Compound & Symmetry & Functional & Unit cell volume [Å³] & Number of formula units Z \\
\hline
ZrMoSi & Pnma & GGA-PBEsol & 198.3 & 4 \\
1T'-MoTe₂ & - & PBE+D3(BJ) & 288.4 & 4 \\